According to r2SCAN+U shifted to the HSE06 gap, Rb₂USCl₅ (No. 107) has an onset of direct absorption at 1 per μm of 3.22 eV, a theoretical onset above band gap of 0.17 eV, an onset of direct absorption at 10 per μm of 3.62 eV, a direct absorption at 589 nm of 0.00 per μm and an efficiency of an ideal solar cell 0.5 μm thick by direct absorption of 2.6 %.

According to r2SCAN+rVV10, ordered In₀.₇₅Ga₀.₂₅Sb (No. 121) has an energy above hull of 5 meV/atom, a cohesive energy of 2.97 eV/atom, a density of 5.67 g/cm³ and a formation energy with spin-orbit coupling of -0.199 eV/atom.

According to HSE06 + SOC, electrons in the conduction band of calcite-type aluminum orthoborate has a highest power factor over relaxation time (300 K) of 7.7 ×10¹⁰ W/(m K² s), a highest power factor over relaxation time (600 K) of 19 ×10¹⁰ W/(m K² s) and a highest power factor over relaxation time (900 K) of 30 ×10¹⁰ W/(m K² s).

According to r2SCAN+U, tetravanadium heptoxide (No. 2) has a mean phonon frequency (V) of 295 cm-1 and a mean phonon frequency (O) of 437 cm-1.

According to r2SCAN+rVV10 with HSE06 band edges, a vertical MgBr₂/antimonene heterostructure of monolayers has an electron barrier from the lower sheet into the upper of 1.22 eV.

At the G₀W₀@r2SCAN level, silicon monotelluride (No. 36) shows a complexity factor of the electrons by G0W0 of 3.4, an electron mass by G0W0, in the lightest direction of 0.17 mₑ, an electron mass by G0W0, in the heaviest direction of 0.43 mₑ, an assured complexity factor of the electrons by G0W0 of 3.4 and an assured density-of-states mass of the electrons by G0W0 of 0.62 mₑ.

According to r²SCAN, Ca3NiGa3Ge2 (P-62m) has a bulk modulus of 67 GPa.

According to r2SCAN with HSE06 band edges, lanthanum substituting for strontium in strontium metavanadate (No. 12) (remark: The perfect crystal gains by a distortion that a defect or a carrier set off in another calculation, so it is probably unstable at 0 K, and these numbers are for the undistorted form) has a zero phonon line (hole capture at charge 0) of 2.96 eV, a relaxation energy (hole capture at charge 0) of 0.51 eV, a mean phonon energy (hole capture at charge 0) of 84 meV, a classical barrier to nonradiative capture (hole capture at charge 0) of 2.96 eV, an emission peak if radiative (hole capture at charge 0) of 2.45 eV and an emission width at 300 K (hole capture at charge 0) of 0.51 eV.

According to r²SCAN, magnesium rhodium germanide (Mg₈RhGe₂) (No. 12) has a mean interband ε2 from 800 to 2500 nm of 29.

At the r2SCAN+rVV10 level, AgTiPS₅ (No. 2) shows a shear modulus of 10.4 GPa, a Young's modulus of 26.8 GPa, a Poisson ratio of 0.29, a density of 3.20 g/cm³, a hydrostatic bulk modulus of 18.9 GPa and a universal anisotropy index of 3.0.

According to PET-OMat-S (machine-learned potential), cesium hexafluoroosmate(V) (No. 148) (+1.5% uniaxial deformation along [11̄00]) has a lowest optical phonon at the zone centre (negative if imaginary) of 42.88 cm⁻¹.

At the MACE-MPA-0 (machine-learned potential) level, titanium tantalum gallium carbide (TiTaGaC) (No. 164) (ε_biax = +1.5% in the (0001) plane) shows a lowest optical phonon at the zone centre (negative if imaginary) of 74.29 cm⁻¹.

According to r²SCAN, La2Ru3Si5 (P4/mnc) has a states at the Fermi level of 0.40 per eV per atom.

According to r²SCAN, FeRhPtCu intermetallic (No. 216) has a mean Bader charge (Fe) of 0.85 e, a mean Bader charge (Rh) of -0.30 e, a mean Bader charge (Pt) of -0.81 e and a mean Bader charge (Cu) of 0.26 e.

At the r2SCAN+rVV10 with HSE06 band edges level, a vertical In2Se3-down/In2Se3-up heterostructure of monolayers (remark: unreliable, as it has next to no gap; this method failed a lab check: barrier for holes) shows a hole barrier from the lower sheet into the upper of -1.236 eV.

According to r2SCAN+rVV10, Fr2TlScBr6 (Fm-3m) has a highest NQR line (Br) of 49.4 MHz.

According to PBEsol, KSbTe₂ (No. 160) (remark: doubtful) has a static dielectric constant of 35.5.

According to r2SCAN+rVV10, zinc gallium selenide (ZnGaSe₂) (No. 164) has a formation energy of -0.55 eV/atom.

At the r²SCAN level, TaMoAuAl₅ intermetallic (No. 25) (under biaxial strain of +1% in the (100) plane, other dimensions fixed) shows a mean distance to the nearest neighbour of 2.682 Å, a shortest distance from Al to its first shell of neighbours of 2.677 Å and a longest distance from Al to its first shell of neighbours of 3.055 Å.

According to r2SCAN+rVV10 shifted to the HSE06 gap, Rb₂NpO₂Br₄ (No. 12) has a refractive index at 589 nm (at 40° from a) of 1.76, a refractive index at 589 nm (at 47° from c) of 1.89 and a refractive index at 589 nm (along b) of 1.93.

According to r²SCAN, silver hopping between interstitial positions in zincblende aluminum arsenide (No. 216) (1+ charge state) has a migration barrier (in all three dimensions) of 0.30 eV.

According to r2SCAN+rVV10 with HSE06 band edges, Pnma MoO3(100) on R3m BaTiO3(11-20) has a valence offset (film less substrate) of -2.17 eV and a conduction offset (film less substrate) of -2.63 eV.

According to r2SCAN shifted to the HSE06 gap, Li₄Be₃(PO₄)₃Cl (No. 218) has a refractive index at long wavelengths of 1.55, an electronic permittivity of 2.41, a refractive index at 589 nm of 1.56, a Abbe number of 85, an onset of direct absorption at 1 per μm of 8.35 eV and a theoretical onset above band gap of 0.18 eV.

At the r2SCAN+rVV10 level, CrPS4 (C2/m) shows a nearest neighbours (P–S) of 2.02 Å and a nearest neighbours (Cr–S) of 2.39 Å.

At the r²SCAN level, Y3Ni4Si4 (Immm) shows a plasma frequency of 2.72 eV, a rms Fermi velocity of 2.93 ×10⁵ m/s, a resistivity times mean free path of 21.2 ×10⁻¹⁶ Ω m², a lowest plasma frequency of 2.34 eV, a highest plasma frequency of 3.20 eV and a resistivity times mean free path along best axis of 16.2 ×10⁻¹⁶ Ω m².

At the r²SCAN level, AlZrSbO₆ (No. 102) shows a shear modulus of 114 GPa, a Young's modulus of 291 GPa, a Poisson ratio of 0.28, a density of 5.59 g/cm³, a hydrostatic bulk modulus of 213 GPa and a universal anisotropy index of 1.0.

According to r²SCAN, ordered FeGa₀.₂Al₀.₈ (No. 123) (spin-paired calculation) has a shear modulus of 115 GPa and a Young's modulus of 290 GPa.

According to r²SCAN, barium silver bismuth oxide (Ba₂AgBiO₆) (No. 12) has an energy above hull of 34 meV/atom, a cohesive energy of 4.29 eV/atom, a density of 7.27 g/cm³ and a formation energy with spin-orbit coupling of -1.618 eV/atom.

At the r2SCAN+rVV10 level, K₁₆Zn₈OTe₁₅ (No. 31) shows a formation energy of -1.05 eV/atom.

According to r²SCAN, La8Co3Pt (P1) has a log moment slope with log volume of 3.73 and a hydrostatic bulk modulus of 32.4 GPa.

At the LDA (VWN)+SOC level, YZnGa intermetallic (No. 186) (at 12 GPa) shows a theoretical band gap of 0.00 eV.

According to PET-OMat-S (machine-learned potential), yttrium scandium indium nitride (Y₃Sc₂InN₆) (No. 12) has a volume of 13.5 Å³/atom.